DFT results

According to r2SCAN, CaY2O4 [Cmcm] (at 600 K) has a cubic anharmonic force as a percentage of the harmonic force at classical thermal displacements of 21, a percentage of the inverse lifetime of heat-carrying phonons due to four-phonon collisions of 22 and a percent of lattice heat conduction due to interband phonon tunneling of 25.
According to r2SCAN, niobium oxide (NbO$_2$) [#88] (for T = 300 K) has a cubic anharmonic force as a percentage of the harmonic force at classical thermal displacements of 15, a percentage of the inverse lifetime of heat-carrying phonons due to four-phonon collisions of 3 and a percent of lattice heat conduction due to interband phonon tunneling of 8.
At the r2SCAN level, cesium calcium magnesium fluoride (Cs$_4$CaMg$_3$F$_{12}$) [#166] (for T = 300 K) shows a cubic anharmonic force as a percentage of the harmonic force at classical thermal displacements of 21, a percentage of the inverse lifetime of heat-carrying phonons due to four-phonon collisions of 11 and a percent of lattice heat conduction due to interband phonon tunneling of 18.
According to r2SCAN, Ca$_2$BiO$_6$As [#36] (for T = 600 K) has a cubic anharmonic force as a percentage of the harmonic force at classical thermal displacements of 22, a percentage of the inverse lifetime of heat-carrying phonons due to four-phonon collisions of 21 and a percent of lattice heat conduction due to interband phonon tunneling of 44.